Computed values

Q: What does r2SCAN meta-GGA give for Zr3Ni/amorphous HfO2 (remark: a learned potential made the glass; this method failed a lab check: effective work function on HfO₂)?
A: The WF_eff is 3.50 eV.

Q: What does r2SCAN meta-GGA give for crystalline Ir3Re/amorphous Al2O3, interfacial oxygen 7 nm⁻² (remark: a learned potential made the glass; this method failed its lab check)?
A: The WF_eff is 6.309 eV.

Task: estimate the r2SCAN meta-GGA result for largely disordered NiTi/amorphous ZrO2 (remark: a learned potential made the glass; this method failed its lab check).
Answer: WF_eff 3.719 eV

Task: estimate the r2SCAN meta-GGA result for largely disordered IrZr/amorphous ZrO2, interfacial oxygen 2 nm⁻² (remark: a learned potential made the glass; this method failed its lab check).
Answer: WF_eff 3.619 eV

Task: estimate the r2SCAN meta-GGA result for crystalline Nb3TaN4/amorphous HfO2, interfacial oxygen 4.5 nm⁻² (remark: a learned potential made the glass; this method failed its lab check).
Answer: WF_eff 4.602 eV

Task: estimate the r2SCAN meta-GGA result for crystalline Lu/amorphous Al2O3 (remark: a learned potential made the glass; this method failed its lab check).
Answer: WF_eff 3.374 eV

Task: estimate the r2SCAN meta-GGA result for crystalline HfTaN2 on amorphous Al2O3 with 4.5 O/nm² between them (remark: a learned potential made the glass; this method failed its lab check).
Answer: WF_eff 4.420 eV

Q: What does r2SCAN meta-GGA give for Ta3Ir/amorphous HfO2 (remark: a learned potential made the glass; this method failed a lab check: effective work function on HfO₂)?
A: The WF_eff is 3.765 eV.

Task: estimate the r2SCAN meta-GGA result for AgTi/amorphous HfO2 (remark: a learned potential made the glass; this method failed a lab check: effective work function on HfO₂).
Answer: WF_eff 3.599 eV

Q: What does r2SCAN meta-GGA give for crystalline WC/amorphous HfSiO4, interfacial oxygen 7 nm⁻² (remark: a learned potential made the glass; this method failed its lab check)?
A: The WF_eff is 4.705 eV.

Task: estimate the r2SCAN meta-GGA result for crystalline NbTaC2 on amorphous ZrO2 with 4.5 O/nm² between them (remark: a learned potential made the glass; this method failed its lab check).
Answer: WF_eff 3.780 eV

Q: What does r2SCAN meta-GGA give for crystalline WAlN2/amorphous HfSiO4, interfacial oxygen 4.5 nm⁻² (remark: a learned potential made the glass; this method failed its lab check)?
A: The WF_eff is 4.571 eV.